Simulation summary

compound  space group  case  method  remark  result  measured
CrPoBr  P3m1, no. 156  -  r²SCAN+rVV10  -  saturation magnetic polarisation J_s 0.42 T  -
Ir2TaZr  Pmma, no. 51  -  DFT (r2SCAN)  -  cell volume per atom 17.0 A^3/atom  -
Re (0001) coating on Hf-terminated HfB2 (0001) (aluminium diboride structure)  -  -  r²SCAN+rVV10  -  work of separation 5.20 J m⁻²; work of adhesion (capped at twice the metal surface energy) 5.20 J m⁻²; Young's contact angle 51 deg; vertical distance across the interface 2.45 Å  -
Ga2AuLa8  C2/m, no. 12  -  DFT (r2SCAN)  -  elastic stiffness C46 -0.1 GPa  -
Rh2Cr  Immm, no. 71  on the lattice of MoRh2  DFT (r2SCAN)  doubtful  lowest optical-branch frequency at the BZ center (negative for an imaginary mode) 109.9 cm^-1  -
BeCd3Te4  I-42m, no. 121  point defect N_Te  r²SCAN+rVV10 with HSE06 band edges  -  ε(0/1-) − E_v 0.06 eV; E_c − ε(0/1-) 2.01 eV  -
Pt (001) coating on TeO2 (100) (paratellurite structure)  -  -  r²SCAN+rVV10 with HSE06 band edges  -  Schottky barrier Φ_n 2.21 eV  -
CdAg2GeO4  I-4, no. 82  -  DFT (r2SCAN)  has imaginary modes; may be too low, without LO-TO splitting  highest phonon frequency ω_max 732 cm^-1  -
YIr2Ga2  P4/nmm  (111) surface  DFT (r2SCAN)  -  γ_surf 1.64 J m⁻²  -
In6Li2Na  Immm, no. 71  -  DFT (r2SCAN)  -  first-neighbor distance r(In–In) 2.86 Å; nearest-neighbour bond length d(Li–In) 3.00 Å; nearest-neighbour bond length d(Na–In) 3.30 Å  -
RuBiSr2O6  P21/c, no. 14  -  DFT (r2SCAN)  -  ⟨V_Bader⟩(Sr) 16.5 Å3; ⟨V_Bader⟩(Bi) 16.6 Å3; ⟨V_Bader⟩(Ru) 10.0 Å3; ⟨V_Bader⟩(O) 13.8 Å3  -
Ca2PdAl6  P-3m1  -  DFT (r2SCAN)  -  size of the Pd NMR quadrupolar coupling C_Q 34.7 MHz; max. NQR freq. (Pd) 10.4 MHz; main component V_zz of the EFG tensor at Al -1.47 ×10²¹ V/m²; asymmetry parameter η of the Al EFG tensor 0.38; size of the Al NMR quadrupolar coupling C_Q 5.20 MHz; max. NQR freq. (Al) 1.52 MHz  -
ullmannite-type IrBiS  -  -  HSE06 + spin-orbit coupling  -  600 K conductivity-to-relaxation-time ratio (undoped) 0.00012 ×10¹⁸ per Ω m s; 900 K conductivity-to-relaxation-time ratio (undoped) 0.011 ×10¹⁸ per Ω m s  -
MoTeO6  R-3, no. 148  point defect Tb_Mo  DD-RSH-CAM  4f levels left out  ε(3+/1+) − E_v 2.17 eV; E_c − ε(3+/1+) 1.30 eV  -
NbFrOBr4  C2, no. 5  -  r²SCAN + spin-orbit coupling  -  spin splitting of the valence band 37 meV; coefficient α of the SOC-induced valence-band spin splitting 0.42 eV Å; CB spin splitting 16 meV  -
Sc2Y4C3  C2/m, no. 12  -  PET-MAD-S 1.6 (machine-learned potential)  -  Voigt–Reuss–Hill shear modulus 28.24 GPa; isotropic Young's modulus in the Voigt–Reuss–Hill (VRH) scheme 70.48 GPa; ν_H 0.248; isotropic aggregate V_P 4.532 km s⁻¹; aggregate shear-wave velocity V_S 2.624 km s⁻¹; Debye temperature (elastic) 311.0 K  -
Lu/InGaP2 (001)  -  -  DFT (r2SCAN)  -  γ_int -3.40 J m⁻²  -
Np3CeK3S8  R-3m, no. 166  -  r²SCAN+rVV10  -  DOS at E_F with SOC 0.58 per eV per atom  -
CoGaTeO6  P42nm  -  r²SCAN+U  -  shear modulus 125 GPa; modulus of elasticity 317 GPa; Poisson coefficient 0.27; mass per unit volume 6.52 g/cc; bulk modulus −V(∂P/∂V) 225 GPa; elastic anisotropy (universal index) 1.4  -
Rh2BaB2N  I4/mmm, no. 139  -  DFT (r2SCAN)  -  unscreened Drude plasma energy 4.52 eV; minimum unscreened plasma energy over polarizations 1.74 eV; lowest bulk plasmon energy 13.41 eV; fraction of incident sunlight absorbed by an opaque specimen 49 %; daylight transmission at 10 nm thickness 31 %; spectral width of the hyperbolic regime 0.78 eV  -
WSrBa2O6  C2/m, no. 12  point defect Mn_W  r²SCAN with HSE06 band edges  -  emission linewidth at 300 K for electron capture by the -1 charge state 0.52 eV  -
MnP-type CoP  -  -  DFT (LDA)  -  E_f -0.78 eV/atom  formation enthalpy -30 kcal/mol (orthorhombic, 298 K)
FrLiCm2O4  Cmcm, no. 63  -  DFT (r2SCAN)  -  mean Bader charge on francium atoms 0.79 e; mean Bader charge on lithium atoms 0.88 e; average Bader charge of Cm 2.01 e; mean Bader charge on oxygen atoms -1.42 e  -
LuFrO2  P63/mmc, no. 194  -  TASK  -  hole effective mass (harmonic mean over directions) 1.018 m_0  -